Calculated properties

Task: estimate the PET-MAD-S 1.6 (machine-learned potential) result for KAcTe2 (R-3m, No. 166).
Answer: unit cell volume (hexagonal axes) 490.0 Å³ and number of formula units Z 3

Task: estimate the PBE+D3 result for mullite-type Bi2Fe4O9 (remark: D3 may have made this false).
Answer: cell volume (30 atoms) 405.9 Å³ and volume per atom 13.53 Å³

Q: What does HSE06 give for Ga4AlP2Bi2Sb (Cm, No. 8)?
A: The unit cell volume is 523.2 Å³ and the number of formula units Z is 2.

Task: estimate the GGA-PBEsol result for MnFeCo5Ni (P4/mmm, No. 123).
Answer: volume of the unit cell (8 atoms) 83.01 Å³

Task: estimate the r²SCAN result for CaNi2Sn2 (P4/nmm).
Answer: cell volume 196.9 Å³, number of atoms in the cell 10 and volume per atom 19.69 Å³

Q: What does r2SCAN+rVV10 give for La3PtCl3 (I4132)?
A: The unit cell volume is 1694 Å³ and the number of atoms in the cell is 56.

Q: What does r²SCAN give for w-InN?
A: The conventional cell volume is 62.36 Å³ and the number of atoms in the cell is 4.

Task: estimate the r2SCAN+rVV10 result for LiAuF4 (Ibam).
Answer: volume of the unit cell 295.7 Å³ and number of atoms in the cell 24

Task: estimate the GGA-PBEsol result for V2Mn2AlC3 (P6_3/mmc, No. 194).
Answer: cell volume V 156.3 Å³, number of formula units Z 2 and volume per atom 9.770 Å³

Q: What does GGA-PBEsol give for ordered CsGeTe0.5Se0.5S2 (P1, No. 1)?
A: The unit-cell volume (10 atoms) is 328.1 Å³.

Q: What does r²SCAN give for Nb3Mo4N5 (P-6m2, No. 187)?
A: The unit cell volume is 137.4 Å³ and the number of formula units Z is 1.

Q: What does revTPSS give for FeSeS (Pmn21)?
A: The unit cell volume (6 atoms) is 88.56 Å³.

Q: What does MACE-MPA-0 (machine-learned potential) give for Mg4Ag3 (I4/mmm)?
A: The cell volume (14 atoms) is 267.0 Å³.

Q: What does GGA-PBEsol give for MnZn (Pm-3m, No. 221)?
A: The unit-cell volume (2 atoms) is 25.45 Å³.

Q: What does r2SCAN+D3(BJ) give for ordered Hf0.5Ti0.5Br2.5I0.5 (Cm, No. 8)?
A: The unit cell volume is 514.8 Å³, the number of atoms in the cell is 16 and the volume per atom is 32.17 Å³.

Task: estimate the GGA-PBEsol result for NiCuTe (F-43m, No. 216).
Answer: conventional cell volume 193.6 Å³ and number of atoms in the cell 12

Task: estimate the r²SCAN result for Ru4RhNi (P3m1).
Answer: unit-cell volume (6 atoms) 78.72 Å³

Task: estimate the r²SCAN result for ZB InP.
Answer: conventional cell volume 206.1 Å³ and number of formula units Z 4

Q: What does r²SCAN give for FeAl4 (Pmmn, No. 59)?
A: The volume of the conventional unit cell (Z = 8) is 604.0 Å³.

Q: What does PET-MAD-S 1.6+D3(BJ) (machine-learned potential) give for chalcopyrite CuGaS2 (I-42d)?
A: The unit cell volume (Z = 4) is 293.3 Å³.

Task: estimate the PBE+U result for CrAsO4 (P-42_1m, No. 113).
Answer: cell volume V (Z = 2) 119.4 Å³

Q: What does rMS-RPBEl give for MnP-type PdSi (Pnma)?
A: The unit-cell volume is 117.4 Å³, the number of formula units Z is 4 and the volume per atom is 14.68 Å³.

Q: What does r²SCAN give for Ti13Mn5Cu6O4 (R-3m, No. 166)?
A: The unit cell volume (hexagonal axes, 84 atoms) is 1089 Å³ and the volume per atom is 12.97 Å³.

Q: What does SevenNet-0 (machine-learned potential) give for Cs2SnI3Br (I4mm, No. 107)?
A: The cell volume is 743.5 Å³ and the number of formula units Z is 2.